DFT results

ilmenite NaBiO3 (R-3) / r2SCAN / mean voltage with Li down to 1.5 V 2.04 V / capacity for Li down to 1.5 V 574 mAh/g / change of volume with Li down to 1.5 V 79 %